Computed values

Ag (space group Im-3m)
functional: EAM (force field)
energy relative to fcc: 36.81 meV atom⁻¹

hcp Ca (space group P6_3/mmc), initial structure: hcp
functional: MEAM (force field)
energy relative to fcc: 5.02 meV atom⁻¹